NiNbSe<sub>2</sub> in P6<sub>3</sub>/mmc, No. 194 was studied in DFT-PBE, where its incompressibility equals 123 GPa.
Within PBEsol on HSE06 bands with spin–orbit coupling, BeZnS<sub>2</sub> in P-4m2, No. 115 (-3.6% uniaxial strain along [001]) (remark: doubtful) is found to have an orientation-averaged electron mobility at 300 K of 100.4 cm² V⁻¹ s⁻¹, a μ<sub>e</sub> along the stress axis at 300 K of 47.60 cm² V⁻¹ s⁻¹, an average electron mobility perpendicular to the stress at 300 K of 126.9 cm² V⁻¹ s⁻¹, an orientation-averaged mobility of holes at 300 K of 86.69 cm² V⁻¹ s⁻¹, a μ<sub>p</sub> (∥ stress, 300 K) of 87.61 cm² V⁻¹ s⁻¹ and a μ<sub>p</sub> (⊥ stress, avg., 300 K) of 86.23 cm² V⁻¹ s⁻¹.
Within r2SCAN+rVV10, La<sub>2</sub>IrGe<sub>2</sub> in Cmcm, No. 63 is found to have a max. atomic moment of 0.16 μB, a saturation magnetization of 0.00 T, a Fermi-level spin polarization magnitude of 0.0 % and an energy of the lowest non-ferromagnetic order relative to the ferromagnetic state of -5.9 meV per magnetic atom.
ScUO<sub>4</sub> in P2<sub>1</sub>/c, No. 14 was studied in DFT (r2SCAN), where its max. atomic moment equals 0.88 μB, its saturation magnetization equals 0.00 T and its energy of the lowest non-ferromagnetic order relative to the ferromagnetic state equals -1 meV per magnetic atom.
CsCu<sub>4</sub>Sb<sub>2</sub> in Cmmm, No. 65 was studied in r2SCAN+rVV10, where its mass density equals 6.48 g/cc, its E<sub>hull</sub> (compound itself excluded from the hull) equals 94 meV/atom, its atomisation energy per atom equals 3.37 eV atom⁻¹ and its Fermi-level density of states equals 0.33 per eV per atom.
CdCl2-type CdBr<sub>2</sub> was studied in PET-OMAD-S+D3(BJ) (machine-learned potential), where its average volume per atom equals 26.8 Å³ per atom.
Tc<sub>3</sub>Rh in Pmmn, No. 59 was studied in DFT (r2SCAN), where its E<sub>hull</sub> (compound itself excluded from the hull) equals 24 meV/atom and its Fermi-level density of states equals 0.84 per eV per atom.
Within LDA (VWN), CsCl-type MnHg is found to have an average DOS within approximately ±0.4 eV of the Fermi level of 0.662 states/eV per atom and a max. atomic spin moment m<sub>s</sub> of 3.705 μB. Measurements on MnHg (Pm-3m) find an ordered moment of 3.7 μB (powder, for Mn, neutron diffraction).